Q: What does DFT (r2SCAN) give for AgBi6O4(AsO4)4 (P-1, No. 2)?
A: The conventional cell volume is 447.9 Å³ and the number of formula units Z is 1.

Task: estimate the HISS+SOC result for PbMg4SeTe4 (I4/mmm, No. 139).
Answer: conventional cell volume (20 atoms) 534.3 Å³

Task: estimate the DFT (PBEsol) result for TaNb5P6 (Amm2, No. 38).
Answer: conventional cell volume (24 atoms) 373.4 Å³

Q: What does PET-OMat-S (machine-learned potential) give for Zr2Si (I4/mcm, No. 140)?
A: The conventional cell volume is 233.7 Å³ and the number of formula units Z is 4.

Task: estimate the RPBE result for B2 TiOs (Pm-3m, No. 221).
Answer: conventional cell volume (Z = 1) 30.12 Å³ and volume per atom 15.06 Å³

Q: What does PET-OMAD-S (machine-learned potential) give for SnSi4C5 (R3m, No. 160)?
A: The conventional cell volume (hexagonal axes) is 342.2 Å³ and the number of formula units Z is 3.

Task: estimate the MACE-MPA-0 (machine-learned potential) result for Ti4W5 (I4/mmm, No. 139).
Answer: conventional cell volume (Z = 2) 294.2 Å³ and volume per atom 16.34 Å³

Task: estimate the DFT (PBEsol) result for Sc5VN6 (P-3m1).
Answer: conventional cell volume (12 atoms) 126.8 Å³

Q: What does DFT (PBEsol) give for Au2SnBi (Pmmn, No. 59)?
A: The conventional cell volume is 190.1 Å³, the number of atoms in the cell is 8 and the volume per atom is 23.77 Å³.

Task: estimate the DFT (r2SCAN) result for NaY(SeO3)2 (Pna21, No. 33).
Answer: conventional cell volume (Z = 4) 588.0 Å³

Q: What does PBE+SOC give for Al2NP (P3m1, No. 156)?
A: The conventional cell volume (4 atoms) is 61.71 Å³.

Q: What does DFT (r2SCAN) give for CaCuTi(PO4)3 (R3c, No. 161)?
A: The conventional cell volume (hexagonal axes, Z = 6) is 1358 Å³.

Q: What does DFT (r2SCAN) give for LiRhGe (P4/nmm)?
A: The conventional cell volume is 100.1 Å³ and the number of formula units Z is 2.

Q: What does PET-OMat-S (machine-learned potential) give for TaZnNi (P63/mmc, No. 194)?
A: The conventional cell volume (6 atoms) is 85.27 Å³ and the volume per atom is 14.21 Å³.

Task: estimate the DFT (r2SCAN) result for NaVF6 (C2/m).
Answer: conventional cell volume (16 atoms) 249.0 Å³

Task: estimate the DFT (r2SCAN) result for Al4CO4 (I-4, No. 82).
Answer: conventional cell volume 210.1 Å³, number of formula units Z 2 and volume per atom 11.67 Å³

Q: What does DFT (LDA) give for NaLiAgP (F-43m, No. 216)?
A: The conventional cell volume is 246.3 Å³ and the number of atoms in the cell is 16.

Task: estimate the PET-OMAD-S+D3(BJ) (machine-learned potential) result for CaMg7Si4 (P-43m).
Answer: conventional cell volume 254.6 Å³ and number of atoms in the cell 12

Task: estimate the MACE-MPA-0+D3(BJ) (machine-learned potential) result for Ba4SeS7 (P1, No. 1).
Answer: conventional cell volume 358.2 Å³ and number of formula units Z 1

Q: What does r2SCAN+rVV10 give for Rb2AgAsS4 (Fddd)?
A: The conventional cell volume is 1839 Å³ and the number of formula units Z is 8.

Task: estimate the TM result for Ag2B2SSe3 (C2).
Answer: conventional cell volume (16 atoms) 283.1 Å³

Q: What does hybrid DFT (HSE06) give for K4CdAs2 (R-3m, No. 166)?
A: The conventional cell volume (hexagonal axes) is 820.1 Å³ and the number of atoms in the cell is 21.

Task: estimate the r2SCAN+rVV10 result for Ba3P2S8 (R-3m).
Answer: conventional cell volume (hexagonal axes, 39 atoms) 977.0 Å³

Q: What does DFT (r2SCAN) give for Rb2KMg2F7 (I4/mmm, No. 139)?
A: The conventional cell volume is 351.8 Å³ and the number of formula units Z is 2.

Task: estimate the r2SCAN+rVV10 result for C8H11N3O4Zn (P-1, No. 2).
Answer: conventional cell volume (Z = 2) 498.4 Å³ and volume per atom 9.230 Å³

Task: estimate the DFT (r2SCAN) result for Hf3ZnSi3 (C2/m, No. 12).
Answer: conventional cell volume (28 atoms) 461.2 Å³

Task: estimate the DFT (r2SCAN) result for WMoSi4 (P4/nmm).
Answer: conventional cell volume (12 atoms) 160.6 Å³ and volume per atom 13.39 Å³

Q: What does r2SCAN+D3(BJ)-ATM give for Zn6Ta3VO16 (Cm, No. 8)?
A: The conventional cell volume (52 atoms) is 612.2 Å³ and the volume per atom is 11.77 Å³.

Task: estimate the PET-OMat-S (machine-learned potential) result for trigonal Ti2C (R-3m, No. 166).
Answer: conventional cell volume (hexagonal axes) 119.9 Å³ and number of formula units Z 3

Task: estimate the DFT (r2SCAN) result for HfZr3N4 (P-6m2, No. 187).
Answer: conventional cell volume 95.56 Å³, number of formula units Z 1 and volume per atom 11.95 Å³

Q: What does N12 give for TiRu4Al3 (I4/mmm, No. 139)?
A: The conventional cell volume (Z = 2) is 214.2 Å³.

Task: estimate the DFT (r2SCAN) result for Zr3PtGa3 (C2/m, No. 12).
Answer: conventional cell volume 520.5 Å³, number of atoms in the cell 28 and volume per atom 18.59 Å³